Calculated properties

C5H5CuIN3O (space group C2/c)
functional: r2SCAN+rVV10
first-order pressure coefficient of the electronic gap: -21.4 meV/GPa
calculated slope of E<sub>g</sub> versus the natural logarithm of volume: 0.35 eV
calculated dE_g^dir/d ln V: 0.47 eV
bulk modulus under hydrostatic loading: 16.4 GPa

Cu2CdGeSe4 (space group Pc)
functional: DFT-r2SCAN
first-order pressure coefficient of the electronic gap: 45.1 meV/GPa
calculated slope of E<sub>g</sub> versus the natural logarithm of volume: -2.82 eV
calculated dE_g^dir/d ln V: -2.82 eV
bulk modulus under hydrostatic loading: 62.4 GPa

AgW(PO<sub>4</sub>)<sub>2</sub> (space group C2/m, no. 12)
functional: r2SCAN+U
first-order pressure coefficient of the electronic gap: -128 meV/GPa
calculated slope of E<sub>g</sub> versus the natural logarithm of volume: 2.27 eV
calculated dE_g^dir/d ln V: 2.09 eV
d ln M/d ln V: -0.03
bulk modulus under hydrostatic loading: 17.8 GPa

KGdGeS<sub>4</sub> (space group P2<sub>1</sub>, no. 4)
functional: r2SCAN+rVV10
first-order pressure coefficient of the electronic gap: -47.8 meV/GPa
calculated slope of E<sub>g</sub> versus the natural logarithm of volume: 1.31 eV
calculated dE_g^dir/d ln V: 0.39 eV
d ln M/d ln V: 0.00
bulk modulus under hydrostatic loading: 27.5 GPa

Cu2ZnO4 (space group Fd-3m)
functional: DFT-r2SCAN
first-order pressure coefficient of the electronic gap: 0.0 meV/GPa
calculated slope of E<sub>g</sub> versus the natural logarithm of volume: 0.01 eV
calculated dE_g^dir/d ln V: -2.14 eV
d ln M/d ln V: 0.06
bulk modulus under hydrostatic loading: 185 GPa

K<sub>2</sub>C<sub>6</sub>O<sub>4</sub>Br<sub>2</sub>·2H<sub>2</sub>O (space group P2<sub>1</sub>/c, no. 14)
functional: r2SCAN+rVV10
first-order pressure coefficient of the electronic gap: -81.4 meV/GPa
calculated slope of E<sub>g</sub> versus the natural logarithm of volume: 1.75 eV
calculated dE_g^dir/d ln V: 1.73 eV
bulk modulus under hydrostatic loading: 21.5 GPa

AgVP<sub>2</sub>Se<sub>6</sub> (space group P1, no. 1)
functional: r2SCAN+rVV10
first-order pressure coefficient of the electronic gap: -59.2 meV/GPa
calculated slope of E<sub>g</sub> versus the natural logarithm of volume: 1.52 eV
calculated dE_g^dir/d ln V: 0.53 eV
d ln M/d ln V: 0.10
bulk modulus under hydrostatic loading: 25.6 GPa

C<sub>14</sub>H<sub>12</sub>CuN<sub>6</sub>NiO<sub>2</sub> (space group C2/c, no. 15)
functional: r2SCAN+rVV10
first-order pressure coefficient of the electronic gap: 41.6 meV/GPa
calculated slope of E<sub>g</sub> versus the natural logarithm of volume: -0.65 eV
calculated dE_g^dir/d ln V: -0.62 eV
bulk modulus under hydrostatic loading: 15.6 GPa

K<sub>3</sub>GaO<sub>3</sub> (space group C2/m, no. 12)
functional: DFT-r2SCAN
first-order pressure coefficient of the electronic gap: 87.3 meV/GPa
calculated slope of E<sub>g</sub> versus the natural logarithm of volume: -3.73 eV
calculated dE_g^dir/d ln V: -3.73 eV
bulk modulus under hydrostatic loading: 42.7 GPa

Rb<sub>2</sub>AuBi (space group Cmcm, no. 63)
functional: r2SCAN+rVV10
first-order pressure coefficient of the electronic gap: 214 meV/GPa
calculated slope of E<sub>g</sub> versus the natural logarithm of volume: -3.34 eV
calculated dE_g^dir/d ln V: -3.34 eV
bulk modulus under hydrostatic loading: 15.6 GPa

sulvanite Cu<sub>3</sub>NbTe<sub>4</sub> (space group P-43m, no. 215)
functional: r2SCAN+rVV10
first-order pressure coefficient of the electronic gap: -32.7 meV/GPa
calculated slope of E<sub>g</sub> versus the natural logarithm of volume: 1.25 eV
calculated dE_g^dir/d ln V: 0.38 eV
bulk modulus under hydrostatic loading: 38.2 GPa

MgBeSi<sub>2</sub>As<sub>4</sub> (space group I-4, no. 82)
functional: DFT-r2SCAN
first-order pressure coefficient of the electronic gap: -25.8 meV/GPa
calculated slope of E<sub>g</sub> versus the natural logarithm of volume: 1.89 eV
calculated dE_g^dir/d ln V: 1.89 eV
bulk modulus under hydrostatic loading: 73.4 GPa